P$_3$Y$_7$ (P6$_3$mc, hexagonal); r²SCAN+rVV10; electric field gradient V$_{zz}$ at P: -3.06 ×10²¹ V/m²; quadrupole asymmetry parameter for phosphorus: 0.06
Ag$_2$Cl$_4$CuLi (Pmn2$_1$, orthorhombic); r2SCAN; hole effective mass along b: 6.0 m_0; m*$_h$,∥c: 11 m_0; m$_h$* (∥ a): 19 m_0
F$_5$LiTi (C2/c, monoclinic); r2SCAN; electron DOS effective mass: 19 m_0; 300 K effective density of conduction-band states N$_C$: 2.1e+21 per cm³; gap to the next-higher conduction band: 0.00 eV; effective mass of a hole (m*$_h$): 9.3 m_0; m*$_{DOS}$,h: 8.4 m_0; hole effective density of states (Nv) at 300 K: 6.2e+20 per cm³
Sc4AuIn3 (P4/mmm); BEEF-vdW; theoretical band gap E$_g$: 0.00 eV
CaN$_2$Zn$_2$ (P$\bar{3}$m1, trigonal); r2SCAN; magnetic moment per atom: 0.00 μB/atom
Sc2MgIn (Cmcm); r2SCAN; mean atomic volume: 22.4 Å3/atom
Al$_2$InN$_3$ (Cc, monoclinic); r2SCAN; mean atomic volume: 11.9 Å3/atom
KBi4F13 (I-4), S on F's site, site 8g at 0.12 0.77 0.28, in the growth that favours it most; r²SCAN with HSE06 band edges (remark: further charges may be stable); formation energy in the +3 charge state with the Fermi level at the valence band maximum: -5.98 eV; formation energy in the +2 charge state with the Fermi level at the valence band maximum: -2.73 eV; formation energy in the 0 charge state with the Fermi level at the valence band maximum: 2.27 eV; formation energy in the -1 charge state with the Fermi level at the valence band maximum: 4.92 eV